First-principles data

PET-OMAD-S (machine-learned potential) gives Na4HgTl3 [P-4m2] a volume of the unit cell of 201.1 Å³ and a number of formula units Z of 1. r²SCAN predicts that HfTaNb [Cm, monoclinic] has a volume of the unit cell (Z = 2) of 115.5 Å³. GGA-PBE gives Hf₂Au [I4/mmm, tetragonal] a volume of the unit cell (Z = 2) of 122.6 Å³. GGA-PBEsol predicts that Mn₂FeTe₃ [R-3c, rhombohedral] has a volume of the unit cell (hexagonal axes, Z = 6) of 683.3 Å³. PET-OMAD-S+D3(BJ) (machine-learned potential) gives AgCuIn₂Se₂Te₂ [C2, monoclinic] a volume of the unit cell of 438.3 Å³ and a number of formula units Z of 2. GGA-PBEsol predicts that ZnTe [P3m1, trigonal] has a volume of the unit cell of 446.6 Å³ and a number of atoms in the cell of 16. r²SCAN gives NiInSe2 [Cc] a volume of the unit cell (Z = 4) of 384.2 Å³ and a volume per atom of 24.01 Å³. GGA-PBE predicts that Sc₂HfO₅ [Cmcm, orthorhombic] has a volume of the unit cell (32 atoms) of 437.4 Å³.